{"compound": "monoclinic Sr3Y2UP6", "space_group": "No. 12", "method": "HSE", "computed bandgap [eV]": 1.39}
{"compound": "orthorhombic SiAs2", "system": "T/K = 600", "method": "r²SCAN+rVV10", "lattice thermal conductivity along the a axis within a single 100 nm grain [W m⁻¹ K⁻¹]": 1.7, "κL ∥ b (within one 100 nm grain) [W m⁻¹ K⁻¹]": 0.57, "lattice thermal conductivity along the c axis within a single 100 nm grain [W m⁻¹ K⁻¹]": 13}
{"compound": "amorphous germanium-tellurium (38 at.% Ge and 62 at.% Te)", "method": "r²SCAN+rVV10", "remark": "a learned potential made the glass; its conductivities tend to be high", "minimum thermal conductivity κ_min at 300 K from the Cahill model [W m⁻¹ K⁻¹]": 0.26, "high-T Cahill-Watson-Pohl minimum thermal conductivity [W m⁻¹ K⁻¹]": 0.26, "speed of sound (longitudinal) [km/s]": 2.30, "shear sound velocity [km/s]": 1.26}
{"compound": "orthorhombic CePt", "space_group": "No. 63", "method": "r²SCAN", "net magnetic moment μ [μB/atom]": 0.41}
{"compound": "interface of PbZrxSn1−xO3 (x = 0.25) with BaSnO3, strained to PbZr0.25Sn0.75O3 (001)", "method": "a dielectric-dependent hybrid with spin–orbit coupling", "valence band offset ΔEv (positive if lower in BaSnO3) [eV]": 1.07, "computed band gap Eg of PbZr0.25Sn0.75O3 [eV]": 3.79, "computed band gap Eg of BaSnO3 [eV]": 3.26}
{"compound": "chalcopyrite BeSiAs2", "space_group": "I-42d", "system": "(101) surface, ending in half a plane of As over Be, from the bulk band edges", "method": "HSE", "E_vac − E_CBM [eV]": 3.43}
{"compound": "tetragonal ordered Rb0.5Li0.5Cl", "space_group": "No. 129", "method": "PET-OMat-S (machine-learned potential)", "min. optical phonon freq. at Γ (imag. as negative) [cm⁻¹]": 36.92}
{"compound": "tetragonal BiGa2S4", "space_group": "No. 126", "system": "valence-band holes", "method": "r²SCAN with spin–orbit coupling", "Seebeck coefficient at 300 K and a carrier concentration of 1e+18 cm⁻³ [μV/K]": 667, "Seebeck coefficient at 300 K and a carrier concentration of 1e+19 cm⁻³ [μV/K]": 469, "Seebeck coefficient at 300 K and a carrier concentration of 1e+20 cm⁻³ [μV/K]": 276, "Seebeck coefficient at 300 K and a carrier concentration of 1e+21 cm⁻³ [μV/K]": 111}
{"compound": "rhombohedral SrBi2InO6", "space_group": "No. 146", "method": "r²SCAN", "shortest In–O distance [angstrom]": 2.17, "shortest Bi–O distance [angstrom]": 2.24, "shortest Sr–O distance [angstrom]": 2.45}
{"compound": "tetragonal LiY2AuO2Te2", "space_group": "No. 115", "system": "lattice parameters set to LiLa2AuO2Te2 values", "method": "TASK", "computed smallest valence-to-conduction band gap at the same k-point [eV]": 1.907}
{"compound": "rhombohedral La2CuZn16", "space_group": "No. 160", "method": "r²SCAN", "computed bandgap [eV]": 0.00}
{"compound": "Pd3Sn deposited on AlP(110)", "method": "r²SCAN", "interface energy E_int [J/m2]": 0.51}
{"compound": "fcc Pt(100) contact on orthorhombic PdSe2(001)", "method": "r²SCAN+rVV10 with HSE06 band edges", "remark": "this method failed a lab check: a barrier's change between two metals on one substrate", "barrier height ΦBp [eV]": 0.34}
{"compound": "triclinic C12H16ClCuN4O5", "space_group": "No. 2", "method": "r²SCAN+rVV10", "mean atoms-in-molecules (AIM) charge on N [e]": -0.85, "mean atoms-in-molecules (AIM) charge on H [e]": 0.07, "mean atoms-in-molecules (AIM) charge on Cu [e]": 0.83, "mean atoms-in-molecules (AIM) charge on C [e]": 0.29, "mean atoms-in-molecules (AIM) charge on O [e]": -1.08, "mean atoms-in-molecules (AIM) charge on Cl [e]": 3.30}
{"compound": "orthorhombic SrAuSi", "space_group": "No. 51", "method": "PET-OMAD-S (machine-learned potential)", "average volume per atom [Å³ per atom]": 23.7}
{"compound": "tetragonal Ti2AuSn", "space_group": "No. 139", "method": "r²SCAN", "color coordinate L*": 77, "CIELAB a*": 0.00, "CIELAB b*": 3, "C*": 3}